Q: What does r2SCAN+rVV10 give for LaGaBr4 (space group C2/m)?
A: The intralayer electron effective mass is 3.7 m0, the density of states effective mass for electrons is 3.1 m0, the effective density of states in the conduction band at 300 K is 1.4e+20 cm⁻³, the energy distance from the lowest conduction band to the next is 0.19 eV, the mh* is 1.6 m0 and the effective hole mass in the layer plane is 1.1 m0.

Task: estimate the Boltzmann transport with scattering in proportion to the density of states (r2SCAN's bands fitted to HSE06's, with spin-orbit coupling) result for Mg2Ni3O8 (space group P63mc) (temperature: 300, bands: hse06, doping: 19).
Answer: Seebeck coefficient at 300 K and an electron concentration of 10¹⁹ cm⁻³ (scattering rate proportional to the DOS) -351 uV/K and p-type Seebeck coefficient S (10¹⁹ cm⁻³, 300 K, DOS-proportional scattering) 448 uV/K

Task: estimate the r2SCAN+U result for Sr15Ni16TaO48 (space group P1).
Answer: volume per atom 12 Å³/atom

Q: What does evGW0@r2SCAN give for AsNS2Cl6 (space group Immm)?
A: The computed direct gap Eg,dir is 3.858 eV.

Q: What does DFT (PBEsol) give for Li2HgSiSe4 (space group I-42m)?
A: The electron effective mass m* is 0.16 m0.

Q: What does DFT (r2SCAN) give for Eu2MgNbO6 (space group P21/c)?
A: The computed band gap in the semiconducting spin channel is 4.25 eV.

Q: What does DFT (r2SCAN) give for NaBaZrTaO6 (space group P4/nmm)?
A: The volume per atom is 14 Å³/atom.

Q: What does DFT (r2SCAN) give for LiInS2 (space group Pna21)?
A: The magnitude of the In quadrupole coupling constant is 13.8 MHz and the highest zero-field quadrupole resonance frequency of the In nuclei is 2.15 MHz.

Task: estimate the DFT (r2SCAN) result for Cu3Zn2Ga (space group Cmmm).
Answer: dip position in the reflection spectrum 570 nm and reflectance at the dip 56 %

Task: estimate the DFT (r2SCAN) result for CuZn (space group Pnma).
Answer: 3d-projected local density of states at the Fermi level per eV per copper atom 0.084 and 3d-projected local density of states at the Fermi level per eV per zinc atom 0.009

Task: estimate the DFT (r2SCAN) result for TaPt4Zn3 (space group P4/mmm).
Answer: volume-specific absorption cross-section σ_abs/V of a small sphere in H₂O (400–700 nm) 17 μm²/μm³ and volume-specific absorption cross-section σ_abs/V of a small sphere in H₂O (700–1350 nm) 4.2 μm²/μm³

Q: What does r2SCAN+rVV10 give for C20H24Mo2N2O8 (space group P-1)?
A: The elastic stiffness constant C45 is -6.4 GPa, the elastic stiffness constant C46 is -7.2 GPa and the elastic stiffness constant C56 is 5.1 GPa.

Q: What does DFT (r2SCAN) give for Y3Rh2Ge7 (space group Cmmm)?
A: The plasma frequency ωp is 4.13 eV, the rms electron group velocity at EF is 5.43 ×10⁵ m/s, the product of electrical resistivity ρ and carrier mean free path λ is 16.9 ×10⁻¹⁶ Ω m², the minimum plasma energy ħω_p is 2.79 eV, the maximum plasma frequency is 4.80 eV and the product of resistivity and electron mean free path along the most favourable axis is 13.2 ×10⁻¹⁶ Ω m².

Task: estimate the r2SCAN+rVV10 result for BaAu2SnSeS3 (space group P1) (at a temperature of 300 K).
Answer: median free path ℓ of the phonons that carry heat 13 nm, median group speed of heat-conducting phonon modes 1.2 km/s and median τ of heat-carrying phonons 11 ps

Q: What does DFT (r2SCAN) give for BaGe7P12 (space group R-3)?
A: The Fröhlich polaron binding energy Ep (hole) is 9 meV and the Fröhlich polaron binding energy Ep (electron) is 11 meV.

Task: estimate the DFT (r2SCAN) result for MgZnGa4 (space group Pmmm).
Answer: reflectance (λ = 450 nm) 88 %, reflectance (λ = 550 nm) 87 %, reflectance (λ = 633 nm) 86 % and reflectance (λ = 650 nm) 86 %